## La3CuSiSe7 (P63), chromium at the copper position
r²SCAN+rVV10 with HSE06 band edges results
spectral width of the emission at room temperature (e⁻ capture, initial q = +2): 0.38 eV